DFT results

crystal  space group  theory  m$_e$* at 3° from the (100) plane normal [m0]  effective electron mass at 5° to the [011] direction [m0]  conduction-band effective mass at 20° to the b direction [m0]
C$_{10}$H$_{12}$N$_2$O  P-1  r2SCAN+rVV10  1.8  5.5  33